First-principles data

Compound & Symmetry & System & Theory & Result \\
\hline
Pd3NiTe2 & Ibam & - & r2SCAN & plasma frequency 4.40 eV; root-mean-square Fermi velocity 4.61 ×10⁵ m/s; ρλ 12.2 ×10⁻¹⁶ Ω m²; min. plasma freq. 3.34 eV; largest intraband plasma frequency 5.14 eV; figure of merit ρλ along the optimal transport axis 9.21 ×10⁻¹⁶ Ω m² \\
Y2FePt3Ge4 & P-4m2 & Pd substituting for Pt (4-fold site), 1 in 12 & MACE-MPA-0 (machine-learned potential) & substitutional energy 0.27 eV \\